Calculated properties

Task: estimate the PBEsol+DMFT result for Ti2TaCd [Fm-3m].
Answer: electronic specific heat coefficient Cel/T 12.720 mJ/(mol K²)

Q: What does PBEsol+DMFT give for Ta3TiMn8Ga4 [Pm-3m]?
A: The electronic specific heat coefficient Cel/T is 151.94 mJ/(mol K²).

Q: What does r2SCAN meta-GGA give for GeSi5C6 [Pmm2]?
A: The lowest zone-center optical phonon frequency (negative if imaginary) is 173.7 1/cm, the mean linear expansion coefficient α at 300 K is 2.446 10⁻⁶/K, the Grüneisen parameter at 300 K is 0.747, the isobaric heat capacity at 300 K is 166.3 J/(mol K) and the third-law entropy at 298.15 K is 111.66 J/(mol K).

Q: What does r2SCAN meta-GGA give for 1T-lithium titanium disulfide (LiTiS2)?
A: The E_hull is 0.0 meV atom⁻¹, the cohesive energy Ec is 4.68 eV per atom, the electronic DOS g(EF) is 0.31 per eV per atom, the unrenormalised electronic heat capacity coefficient is 2.96 mJ/(mol K²) and the mass density is 3.06 g cm⁻³.

Q: What does r2SCAN meta-GGA give for Zr4C2Te [R-3m]?
A: The E_hull is 104 meV atom⁻¹, the cohesive energy Ec is 6.59 eV per atom, the electronic DOS g(EF) is 0.35 per eV per atom, the unrenormalised electronic heat capacity coefficient is 5.74 mJ/(mol K²), the mass density is 6.81 g cm⁻³ and the ΔEf with SOC is -0.835 eV per atom.

Task: estimate the r2SCAN meta-GGA result for BaCoNiP2 [I-4m2].
Answer: E_hull 8 meV atom⁻¹, cohesive energy Ec 4.50 eV per atom, electronic DOS g(EF) 0.63 per eV per atom, unrenormalised electronic heat capacity coefficient 7.45 mJ/(mol K²) and mass density 5.80 g cm⁻³

Q: What does r2SCAN meta-GGA give for Ba4AgGe [C2/c]?
A: The E_hull is 70 meV atom⁻¹, the cohesive energy Ec is 2.82 eV per atom, the electronic DOS g(EF) is 0.69 per eV per atom, the unrenormalised electronic heat capacity coefficient is 9.72 mJ/(mol K²) and the mass density is 4.63 g cm⁻³.

Task: estimate the r2SCAN meta-GGA result for aluminium hydride (AlH3) [R-3c].
Answer: 50 K vibrational entropy 0.8 J/(mol K), 100 K vibrational entropy 4.4 J/(mol K), 200 K vibrational entropy 16.0 J/(mol K), 298 K vibrational entropy 28.4 J/(mol K), 600 K vibrational entropy 64.8 J/(mol K) and 1000 K vibrational entropy 103.6 J/(mol K)
When AlH3 (R-3c) is measured, the standard entropy is 30 J/(mol K) (single crystal, 298 K).

Task: estimate the r2SCAN meta-GGA result for ScZrRuCu [P4mm].
Answer: E_hull 48 meV atom⁻¹, cohesive energy Ec 5.42 eV per atom, electronic DOS g(EF) 0.68 per eV per atom, unrenormalised electronic heat capacity coefficient 6.40 mJ/(mol K²) and mass density 7.30 g cm⁻³

Task: estimate the r²SCAN+rVV10 result for pentahydrite (MgSO4·5H2O).
Answer: 50 K vibrational entropy 19 J/(mol K), 100 K vibrational entropy 69 J/(mol K), 200 K vibrational entropy 174 J/(mol K), 298 K vibrational entropy 269 J/(mol K), 600 K vibrational entropy 489 J/(mol K) and 1000 K vibrational entropy 691 J/(mol K)

Q: What does r2SCAN meta-GGA give for Ba6PtAgAu [P-31c]?
A: The E_hull is 17 meV atom⁻¹, the cohesive energy Ec is 3.18 eV per atom, the electronic DOS g(EF) is 0.51 per eV per atom, the unrenormalised electronic heat capacity coefficient is 10.71 mJ/(mol K²), the mass density is 5.10 g cm⁻³ and the ΔEf with SOC is -0.471 eV per atom.

Q: What does r2SCAN meta-GGA give for double perovskite Ba2YOsO6?
A: The 50 K vibrational entropy is 23 J/(mol K), the 100 K vibrational entropy is 76 J/(mol K), the 200 K vibrational entropy is 174 J/(mol K), the 298 K vibrational entropy is 249 J/(mol K), the 600 K vibrational entropy is 405 J/(mol K) and the 1000 K vibrational entropy is 528 J/(mol K).

Q: What does PBEsol+DMFT give for Ti2AlN [R3m]?
A: The electronic specific heat coefficient Cel/T is 5.128 mJ/(mol K²).
When Ti2AlN (MAX phase, P63/mmc) is measured, the Sommerfeld coefficient is 5.92 mJ/(mol K²) (low-temperature heat capacity).

Task: estimate the r²SCAN, harmonic, at constant volume result for Ca3GdAgPd11O16 [Cm].
Answer: r2SCAN harmonic phonon heat capacity at 298 K 646 J/(mol K)

Q: What does r²SCAN+rVV10 give for ordered W0.25Mo0.75TeS [P-6m2]?
A: The 50 K vibrational entropy is 7.5 J/(mol K), the 100 K vibrational entropy is 25.8 J/(mol K), the 200 K vibrational entropy is 60.3 J/(mol K), the 298 K vibrational entropy is 85.8 J/(mol K), the 600 K vibrational entropy is 135.3 J/(mol K) and the 1000 K vibrational entropy is 173.1 J/(mol K).

Q: What does r2SCAN meta-GGA give for Y2FeIr3 [R-3m]?
A: The E_hull is 0.0 meV atom⁻¹, the cohesive energy Ec is 6.49 eV per atom, the electronic DOS g(EF) is 0.49 per eV per atom, the unrenormalised electronic heat capacity coefficient is 6.96 mJ/(mol K²), the mass density is 12.81 g cm⁻³ and the ΔEf with SOC is -0.773 eV per atom.